{"formula": "TaCo4Au", "sg": "F-43m", "xc": "r2SCAN meta-GGA", "interband imaginary permittivity ε″ at 0.5 eV": 95, "interband imaginary permittivity ε″ at 0.75 eV": 56, "interband imaginary permittivity ε″ at 1 eV": 47, "interband imaginary permittivity ε″ at 1.25 eV": 38, "interband imaginary permittivity ε″ at 1.5 eV": 28, "interband imaginary permittivity ε″ at 2 eV": 22}
{"formula": "BiMgTi(PO4)3", "sg": "R3c", "xc": "r2SCAN meta-GGA", "shear modulus of elasticity [GPa]": 60.6, "E-modulus [GPa]": 153, "Poisson coefficient": 0.26, "mass per unit volume [g/cm3]": 4.22, "bulk modulus B [GPa]": 101, "elastic anisotropy (universal index)": 0.32}
{"formula": "Ca2AuSn2", "sg": "C2/m", "xc": "r2SCAN meta-GGA", "elastic constant C44 [GPa]": 33.7, "elastic constant C55 [GPa]": 35.7, "elastic constant C66 [GPa]": 27.7, "elastic constant C15 [GPa]": 4.7, "elastic constant C25 [GPa]": 7.4, "elastic constant C35 [GPa]": 1.8}
{"formula": "Cs2AcU3O12", "sg": "R-3m", "xc": "r2SCAN meta-GGA", "μ_0M_s [T]": 0.033, "DOS spin polarization at E_F [%]": -92}
{"formula": "Li15Ta16O48", "sg": "R3", "xc": "r2SCAN meta-GGA", "DOS at E_F with SOC [per eV per atom]": 0.18, "E_coh with spin-orbit coupling [eV per atom]": 6.46}
{"formula": "Bi3Al5O12", "sg": "Ia-3d", "case": "T = 300 K", "xc": "r2SCAN meta-GGA", "wavenumber below which modes carry 50% of the heat in a polycrystal with 100 nm grains [cm⁻¹]": 79, "wavenumber below which modes carry 90% of the heat in a polycrystal with 100 nm grains [cm⁻¹]": 397}
{"formula": "galena (PbS)", "sg": "Fm-3m", "case": "iridium-for-lead substitution, doped with 3.7% iridium", "xc": "HSE06 hybrid DFT", "remark": "doubtful: the step to a band edge, which was taken from another method's bands, may not hold here", "calculated largest gap near E_F [eV]": 1.054, "experiment": "undoped PbS (Fm-3m): band gap 0.42 eV (300 K)"}
{"formula": "C5H8BrCuF2NO2", "sg": "P21/m", "xc": "r2SCAN+rVV10", "distance to the convex hull [meV atom⁻¹]": 209, "cohesive energy E_c [eV per atom]": 4.35, "mass per unit volume [g/cm3]": 2.38}
{"formula": "YPd", "sg": "Cmcm", "xc": "r2SCAN meta-GGA", "shear modulus of elasticity [GPa]": 27.7, "E-modulus [GPa]": 75.3, "Poisson coefficient": 0.36, "mass per unit volume [g/cm3]": 7.27, "bulk modulus B [GPa]": 87.5, "elastic anisotropy (universal index)": 0.45}
{"formula": "Hf4FeCo3", "sg": "I4/mmm", "xc": "r2SCAN meta-GGA", "minimum Hf–Co interatomic distance [angstrom]": 2.73, "minimum Hf–Fe interatomic distance [angstrom]": 2.73}
{"formula": "YAu11Ga", "sg": "C2/m", "xc": "r2SCAN meta-GGA", "unscreened Drude plasma frequency ħω_p [eV]": 4.99, "lowest unscreened intraband plasma energy over electric-field directions [eV]": 4.27, "plasmonic FOM (−Re ε/Im ε) at 633 nm": 0.89, "fraction of incident sunlight absorbed by an opaque specimen [%]": 30, "luminous transmittance of a 10 nm thick film [%]": 34, "hyperbolic window width [eV]": 0.00}
{"formula": "Mg2FeAl3O8", "sg": "Imm2", "xc": "r2SCAN+U", "atomic volume [Å³ per atom]": 10}
{"formula": "AgAuP2O4", "sg": "Pm", "case": "superlattice period 2 + 2", "xc": "DFT-LDA", "remark": "doubtful: it relaxed to a cell whose proportions differ from the given one's by over 8%", "atomic volume [Å³ per atom]": 14}
{"formula": "VSe5(001)", "sg": "Cmcm", "case": "outermost layer Se, subsurface Se and, on the other side, outermost layer Se, subsurface VSe", "xc": "r2SCAN+rVV10", "mean surface excess energy per unit area [J m⁻²]": 0.42, "mean direction-averaged surface stress (tensile positive) [N/m]": 0.9}
{"formula": "Ni7Pt3", "sg": "Pmm2", "xc": "r2SCAN meta-GGA", "shear modulus of elasticity [GPa]": 88.3, "E-modulus [GPa]": 234, "Poisson coefficient": 0.32, "mass per unit volume [g/cm3]": 13.6, "bulk modulus B [GPa]": 221, "elastic anisotropy (universal index)": 1.2}
{"formula": "Ca2Pt4ZnGe3", "sg": "P-4m2", "xc": "r2SCAN meta-GGA", "atomic volume [Å³ per atom]": 19}